Computed values

MgCuClBr₃ [Cm, No. 8] / PBE+D3(BJ) / unit cell volume: 289.8 Å³ / number of atoms in the cell: 12
GeSi₂N₄ [I4̄2d, No. 122] / PBE / unit cell volume: 290.0 Å³ / number of formula units Z: 4
Ba₃Sn [P6₃/m, No. 176] / r2SCAN / unit cell volume: 368.2 Å³ / number of atoms in the cell: 8
YMg₅ [P6/mmm, No. 191] / MACE-MPA-0 (machine-learned potential) / unit cell volume (Z = 1): 152.6 Å³
CsNpWO6 [Imma] / r2SCAN / unit cell volume (36 atoms): 626.0 Å³ / volume per atom: 17.39 Å³
SnSbSe2 [P21/m] / r2SCAN+rVV10 / unit cell volume (Z = 2): 224.9 Å³ / volume per atom: 28.11 Å³
Zr₂NbCN₂ [Pm, No. 6] / PBEsol / unit cell volume: 75.08 Å³ / number of formula units Z: 1 / volume per atom: 12.51 Å³
InGaSbCl [P3m1] / rev-vdW-DF2 / unit cell volume (Z = 2): 239.6 Å³
ZnTl₂SiP₄ [I4̄2m, No. 121] / MACE-MPA-0+D3(BJ) (machine-learned potential) / unit cell volume (Z = 2): 361.0 Å³ / volume per atom: 22.56 Å³
WSi5C6 [P3m1] / GFN1-xTB (tight binding) / unit cell volume: 140.1 Å³ / number of formula units Z: 1
MnAuHg [I4mm] / OFR2 / unit cell volume: 105.3 Å³ / number of formula units Z: 2 / volume per atom: 17.55 Å³
D022 HfAl₃ / MACE-MPA-0 (machine-learned potential) / unit cell volume (8 atoms): 135.0 Å³ / volume per atom: 16.88 Å³
Cu₃Si [Pmmm, No. 47] / PBEsol / unit cell volume (Z = 1): 46.70 Å³ / volume per atom: 11.67 Å³
CsBi₂ [Fd3̄m, No. 227] / r2SCAN / unit cell volume: 928.9 Å³ / number of formula units Z: 8
AgLaTe2 [R-3m] / PBEsol / unit cell volume (hexagonal axes): 357.5 Å³ / number of formula units Z: 3
Sr₃Al₃Ge₂NbO₁₄ [P321, No. 150] / MS-B86bl / unit cell volume: 312.7 Å³ / number of atoms in the cell: 23 / volume per atom: 13.59 Å³
Cu₂HgSnTe₂Se₂ [Fmm2, No. 42] / optPBE-vdW / unit cell volume (Z = 4): 925.2 Å³
TiTa₅ [P2₁/m, No. 11] / r2SCAN / unit cell volume: 214.4 Å³ / number of atoms in the cell: 12
rock-salt AgF [Fm-3m] / PET-MAD-S 1.6 (machine-learned potential) / unit cell volume: 119.4 Å³ / number of atoms in the cell: 8 / volume per atom: 14.92 Å³
PtRu [R3̄m, No. 166] / HSE06 / unit cell volume (hexagonal axes, 6 atoms): 84.86 Å³ / volume per atom: 14.14 Å³
Fe₇Al₈ [P4/mmm, No. 123] / r2SCAN / unit cell volume: 394.2 Å³ / number of atoms in the cell: 30
Li3AuCl4 [I4/mmm] / PBE / unit cell volume (16 atoms): 307.2 Å³
NiAuIn₂ [C2/m, No. 12] / r2SCAN / unit cell volume (24 atoms): 473.9 Å³
HfPtSe₄ [P2/m, No. 10] / r2SCAN+D3(BJ) / unit cell volume (Z = 1): 140.6 Å³
MgZn₄O₅ [Cmc2₁, No. 36] / r2SCAN / unit cell volume: 473.6 Å³ / number of formula units Z: 4
D03 Mg3Y [Fm-3m] / optB88-vdW / unit cell volume: 385.1 Å³ / number of formula units Z: 4 / volume per atom: 24.07 Å³
Ti₂IrAl₃ [Cmmm, No. 65] / MACE-MPA-0 (machine-learned potential) / unit cell volume (12 atoms): 183.5 Å³
Fe₅Co [P1̄, No. 2] / MEAM (force field) / unit cell volume (6 atoms): 69.99 Å³
VRuCu2 [P4/mmm] / LDA / unit cell volume (4 atoms): 47.63 Å³ / volume per atom: 11.91 Å³
Mn₆ZnGaSn₄ [P6/mmm, No. 191] / PBEsol / unit cell volume: 207.4 Å³ / number of atoms in the cell: 12
Ta2AlC MAX phase [P63/mmc] / PBEsol / unit cell volume: 112.9 Å³ / number of formula units Z: 2
Sr₂NiCuP₂ [P6̄m2, No. 187] / SevenNet-l3i5 (machine-learned potential) / unit cell volume: 123.1 Å³ / number of formula units Z: 1